Simulation summary

formula, symmetry, system, method, result
Li1 Lu1 Na1 S4 Sb1, P2/m, -, r2SCAN meta-GGA, average electron effective mass 0.43 m₀
Ca1 O4 Sn2, Imma, n-type carriers, HSE06 + SOC, "Seebeck coefficient (1e+18 cm⁻³ doping, 300 K) -435 μV/K; Seebeck coefficient (1e+19 cm⁻³ doping, 300 K) -245 μV/K; Seebeck coefficient (1e+20 cm⁻³ doping, 300 K) -120 μV/K; Seebeck coefficient (1e+21 cm⁻³ doping, 300 K) -46 μV/K"